| crystal | symmetry | case | functional | remark | result |
|---|---|---|---|---|---|
| NaBS$_2$O$_8$ | No. 13 | mobile holes (h⁺) | r2SCAN+SOC | The holes are so heavy that they may hop rather than move in bands, which the calculation assumes | (PF/τ)_max (300 K) 4.9 ×10¹⁰ W/(m K² s); (PF/τ)_max (600 K) 6.9 ×10¹⁰ W/(m K² s); (PF/τ)_max (900 K) 7.6 ×10¹⁰ W/(m K² s) |
| SrPdSn2Si | I4mm | 119Sn Mössbauer spectrum | r²SCAN | - | Sn IS vs. CaSnO$_3$ or SnO$_2$ 2.18 mm/s; Sn quadrupole splitting -1.36 mm/s; electric field gradient V$_{zz}$ at Sn 15.6 ×10²¹ V/m²; (V$_{xx}$ − V$_{yy}$)/V$_{zz}$ at the Sn site 0.60 |
| CsK(NO$_3$)$_2$ | No. 15 | - | r²SCAN | - | minimum nitrogen–oxygen bond distance d$_{min}$ 1.25 Å; minimum potassium–oxygen bond distance d$_{min}$ 2.73 Å; minimum cesium–oxygen bond distance d$_{min}$ 3.10 Å |
| CdHgSeTe | No. 160 | +1% biaxial strain in the (0001) plane | SevenNet-l3i5+D3(BJ) (machine-learned potential) | - | wavenumber of the lowest-lying optical phonon at the Brillouin zone centre (negative if imaginary) 18.23 cm-1 |
| RaSnTeO$_6$ | No. 149 | - | r²SCAN | - | tellurium 5p occupation number per atom 1.3; Te 5p-band center vs. VBM (occupied states) -4.59 eV; oxygen 2p occupation number per atom 5.1; O 2p-band center vs. VBM (occupied states) -1.84 eV |
| thallium niobium oxide TlNbO$_4$ | No. 13 | (0 1 0)-oriented surface | r²SCAN | - | surface energy 0.61 J m-2 |
| InBr$_3$ (indium tribromide) | No. 12 | - | HSE06 | - | calculated E$_g$^dir 3.76 eV; bandgap calculated with spin–orbit coupling (SOC) 3.64 eV |
| intermetallic RhIn$_3$ | No. 63 | - | r²SCAN | - | interband imaginary permittivity ε″ at 3 eV 19; interband imaginary permittivity ε″ at 5 eV 7.3 |